Simulation summary

We ran DFT (r2SCAN) on CrAs (P63/mmc) and found that its magnetic moment is 0.00 μB/formula unit. When rhombohedral GeCr$_2$SiSe$_6$ (#146) is calculated with DFT-LDA (remark: another spin order may be lower), the magnetic moment is 6.0 μB/formula unit.